DFT (r2SCAN) run on Gd3YO6 in Cmc2_1, #36 finished: electron effective mass m* = 4.00 m_0
DFT (PBEsol) run on SrCaY2Au4Zn4 in C2/m, #12, +1.2% biaxial strain parallel to (001) finished: mean atomic volume = 21.8 Å³/atom
DFT (r2SCAN) run on BaPbGeO4 in P212121 finished: max. longitudinal piezo coefficient e = 0.10 C/m², longitudinal d_max = 1.6 pC/N, maximum piezoelectric strain constant in shear = 5.8 pC/N, magnitude of the hydrostatic piezoelectric coefficient dh = 0.0 pC/N, maximum longitudinal piezoelectric voltage coefficient = 13.3 mV m/N, max. thickness-mode k² = 0.1 %
hybrid DFT (HSE06) run on BaBe2(PO4)2 in P-3m1 finished: theoretical min. direct gap = 6.85 eV
DFT (r2SCAN) run on Sr2Pd3ZnSn4 in P-4m2, 119Sn Mössbauer spectrum finished: ⟨δ⟩ relative to CaSnO3 or SnO2 = 1.87 mm/s
DFT (r2SCAN) run on Ca(PF6)F in P-1, #2, T/K = 300 finished: grain-interior phonon thermal conductivity parallel to c at 100 nm grain size = 1.1 W/(m·K)
BEEF-vdW run on Ta5Fe in P4/mmm, (110) surface, 9.0 Å film finished: magnetic moment per atom = 0.10 μB/atom
mBJ run on Cd8S6TeSe in Pm, #6, constrained to the Hg8S6TeSe lattice finished: electron effective mass m* = 0.22 m_0
r2SCAN+rVV10 run on ZrSn2Se4 in Pbam finished: shear elastic modulus = 11.7 GPa, Young's modulus = 29.7 GPa, Poisson's coefficient ν = 0.27, ρ = 5.37 g/cm³, bulk modulus B = 18.7 GPa, elastic anisotropy (universal index) = 2.6
DFT (r2SCAN) run on ThMgPd2Ge2 in P-3m1 finished: R(450 nm) = 42 %, R(550 nm) = 44 %, R(633 nm) = 40 %, R(650 nm) = 40 %
r2SCAN+rVV10 run on Rb5NdO4 in Pmmn, #59 (remark: 4f levels left out) finished: convex hull distance ΔE_hull = 28 meV/atom, ρ = 4.15 g/cm³
DFT (r2SCAN) run on (10-11) GaAlO3 surface in R32, #155, top layer O, then Ga, O and Ga, from the bulk band edges finished: surface IP = 8.41 eV